Calculated properties

1. YAu2 (I4/mmm): LDA volume of the conventional unit cell (Z = 2) 118.2 Å³
2. sodium cerium neptunium selenide Na$_3$Ce$_2$NpSe$_6$ (C2/m, #12): r2SCAN+rVV10 volume of the conventional unit cell 650.6 Å³, number of formula units Z 2
3. cesium indium oxide CsInO (P3$_1$21, #152): r2SCAN+rVV10 volume of the conventional unit cell 273.7 Å³, number of atoms in the cell 9, volume per atom 30.41 Å³
4. Ga3Sb3Te4Se2 (P-1): HSE06 volume of the conventional unit cell (Z = 1) 339.4 Å³
5. InBAl$_6$N$_8$ (P3m1, #156): PET-MAD-S 1.6 (machine-learned potential) volume of the conventional unit cell 167.6 Å³, number of formula units Z 1
6. Cu1 Mg1 O2 (P6̄m2, hexagonal): r2SCAN volume of the conventional unit cell (Z = 1) 43.23 Å³
7. scandium nickel boride ScNi$_{12}$B$_6$ (R$\bar{3}$m, #166): r2SCAN volume of the conventional unit cell (hexagonal axes, 57 atoms) 551.2 Å³
8. strontium zirconium titanium oxide Sr$_2$ZrTiO$_6$ (I4/m, #87): rigid-ion Morse (force field) volume of the conventional unit cell 262.0 Å³, number of atoms in the cell 20
9. titanium vanadium aluminum nitride TiVAlN (P$\bar{6}$m2, #187): LDA volume of the conventional unit cell 95.12 Å³, number of formula units Z 2, volume per atom 11.89 Å³
10. vanadium molybdenum carbide VMoC$_2$ (R$\bar{3}$m, #166): PBEsol volume of the conventional unit cell (hexagonal axes) 113.6 Å³, number of formula units Z 3, volume per atom 9.464 Å³
11. IrCo2Al (Immm): PBEsol volume of the conventional unit cell (8 atoms) 97.20 Å³
12. PdAu3Cu2In3 (P-62m): PBEsol volume of the conventional unit cell (Z = 1) 151.5 Å³